Computed values

Crystal & Symmetry & Method & Result \\
\hline
SrCaSe2 & R-3m & r2SCAN+rVV10 and r2SCAN & Froehlich coupling parameter of the electron polaron 1.53; polaronic binding energy of a conduction electron 46 meV; e⁻ polaron eff. mass 0.54 m_0; Frohlich coupling strength for holes 1.86; polaron binding energy Ep (holes) 56 meV; polaron-renormalized hole effective mass 0.97 m_0 \\
Co4TaHf & No. 216 & r2SCAN & total magnetic moment per atom 0.80 μ_B/atom \\
AlAc2KO5 & No. 140 & r2SCAN with spin–orbit coupling & SOC-induced valence-band spin splitting 0.00 meV; α (VB spin splitting) 0.00 eV Å; spin-orbit-induced spin splitting in the conduction band 0.00 meV; spin-splitting parameter α of the conduction band 0.00 eV Å \\
HgZr2Br4 & C2/m & r2SCAN+rVV10 & in-plane me* 0.65 m_0; electron density-of-states effective mass 3.1 m_0; effective density of states in the conduction band at 300 K 1.4e+20 per cm³; energy distance from the lowest conduction band to the next 0.71 eV; mh* 1.1 m_0; in-plane hole effective mass 0.94 m_0 \\